We ran DFT (PBEsol) on YPtZnAl2 (I4mm) and found that its average DOS within approximately ±0.2 eV of the Fermi level is 0.500 states/eV per atom, its VRH shear modulus G is 38.03 GPa, its Young's modulus (Voigt–Reuss–Hill average) is 102.0 GPa, its C11 is 142.2 GPa, its C12 is 75.20 GPa and its C13 is 92.83 GPa. When Ag2CuO(SeO3) (P-1) is calculated with r²SCAN+rVV10, the maximum magnetic moment on an individual atom is 0.58 μ_B, the spontaneous magnetization is 0.00 T and the energy of the lowest non-ferromagnetic order relative to the ferromagnetic state is -52 meV per magnetic atom. When Rb3PaU2As6 (C2/m) is calculated with r²SCAN+rVV10 shifted to the HSE06 gap, the calculated onset energy in excess of the band gap Eg is 0.35 eV, the absorption threshold for vertical transitions at α = 10 μm⁻¹ is 1.60 eV, the linear absorption coefficient (direct transitions, 589 nm) is 36 per μm and the maximum theoretical PV efficiency for a 0.5-micrometer-thick absorber (direct absorption only) is 23.2 %. We ran r²SCAN+rVV10 shifted to the HSE06 gap on GaRhSe3 (Pnma) and found that its calculated onset energy in excess of the band gap Eg is 0.13 eV, its absorption threshold for vertical transitions at α = 10 μm⁻¹ is 2.34 eV, its linear absorption coefficient (direct transitions, 589 nm) is 0.59 per μm and its maximum theoretical PV efficiency for a 0.5-micrometer-thick absorber (direct absorption only) is 18.9 %.